Simulation summary

Fe4PtPdNi2 in Cmmm | EAM (force field) | volume of the unit cell 193.6 Å³ | number of atoms in the cell 16
V3SbH in Ama2 | r2SCAN | volume of the conventional unit cell (20 atoms) 245.6 Å³
Ta2RuN3 in P-6 | PET-OMat-S (machine-learned potential) | unit-cell volume (Z = 1) 69.15 Å³
Ba3Ti2SnO9 in Amm2 | PBE | unit cell volume 407.0 Å³ | number of atoms in the cell 30 | volume per atom 13.57 Å³